Crystal, Symmetry, Theory, Remark, Result
tetragonal BaSe2S, "P-42_1m, tetragonal", r2SCAN+rVV10 and r2SCAN, signs depend on the cell's orientation, piezoelectric charge coefficient d14 -12.2 pC/N; piezoelectric charge coefficient d36 -9.6 pC/N
rhombohedral BiCr3(BO3)4, "R32, rhombohedral", r2SCAN+U and HSE06, signs depend on the cell's orientation, piezoelectric charge coefficient d11 2.0 pC/N; piezoelectric charge coefficient d14 -5.0 pC/N
monoclinic Zn3GeTe2F6, "C2, monoclinic", DFT (r2SCAN), signs depend on the cell's orientation, piezoelectric charge coefficient d14 6.7 pC/N; piezoelectric charge coefficient d16 14.7 pC/N; piezoelectric charge coefficient d21 7.2 pC/N; piezoelectric charge coefficient d22 -2.9 pC/N; piezoelectric charge coefficient d23 -1.5 pC/N; piezoelectric charge coefficient d25 -1.0 pC/N
SnP2Se6, R3, r2SCAN+rVV10 and r2SCAN, signs depend on the cell's orientation, piezoelectric charge coefficient d11 0.2 pC/N; piezoelectric charge coefficient d14 -14.1 pC/N; piezoelectric charge coefficient d15 3.3 pC/N; piezoelectric charge coefficient d22 -1.1 pC/N; piezoelectric charge coefficient d31 0.0 pC/N; piezoelectric charge coefficient d33 0.7 pC/N
triclinic CoMnP2O7, "P1, triclinic", r2SCAN+U and HSE06, signs depend on the cell's orientation, piezoelectric charge coefficient d21 -0.8 pC/N; piezoelectric charge coefficient d22 2.9 pC/N; piezoelectric charge coefficient d23 -3.6 pC/N; piezoelectric charge coefficient d24 1.2 pC/N; piezoelectric charge coefficient d25 2.7 pC/N; piezoelectric charge coefficient d26 0.6 pC/N
triclinic YZr4O9, "P1, triclinic", r2SCAN and PBEsol+U, signs depend on the cell's orientation, piezoelectric charge coefficient d31 -2.5 pC/N; piezoelectric charge coefficient d32 -1.8 pC/N; piezoelectric charge coefficient d33 1.1 pC/N; piezoelectric charge coefficient d34 -2.2 pC/N; piezoelectric charge coefficient d35 1.0 pC/N; piezoelectric charge coefficient d36 -5.8 pC/N
hexagonal AgCuCr2O4, "P-6m2, hexagonal", r2SCAN+U and HSE06, signs depend on the cell's orientation, piezoelectric charge coefficient d22 0.0 pC/N
monoclinic LaCrSbO6, "Cc, monoclinic", r2SCAN+U and HSE06, signs depend on the cell's orientation, piezoelectric charge coefficient d31 -2.0 pC/N; piezoelectric charge coefficient d32 2.0 pC/N; piezoelectric charge coefficient d33 -0.1 pC/N; piezoelectric charge coefficient d35 -7.4 pC/N
cubic TaPtAl, "F-43m, cubic", DFT (r2SCAN), signs depend on the cell's orientation, piezoelectric charge coefficient d14 3.3 pC/N
monoclinic CaGe2VO7, "C2, monoclinic", r2SCAN+U and HSE06, signs depend on the cell's orientation, piezoelectric charge coefficient d34 -34.1 pC/N; piezoelectric charge coefficient d36 16.0 pC/N